Computed values

Crystal  Space group  Case  Functional  Remark  E$_{vac}$ − E$_F$ [eV]
CoNi$_3$Si$_4$  #11  (100) facet, terminated by half a layer of Si over 2 Ni  r2SCAN  -  4.83
MoGeSi  #129  (101) facet, thickness t = 12.4 Å  optB88-vdW  -  4.98
Pd2Ag  I4/mmm  (001) surface, ending in Ag over Pd  r2SCAN  -  4.36
YAl$_2$Ge$_2$  #164  (10-10) facet, terminated by half a layer of Y over AlGe  r2SCAN  -  3.36
MgAu$_2$  #63  (010) facet, terminated by Mg over Au  r2SCAN  -  4.03
TaPtSe$_3$Te  #8  sheet, 3-layer stack  MS0  doubtful  4.29
Zr$_4$NiSi$_4$  #12  (20-1) facet, spin polarisation off  r2SCAN  -  3.09
orthorhombic Mo$_2$NiB$_2$  -  (001) facet, terminated by NiB$_2$ over Mo  r2SCAN  -  5.13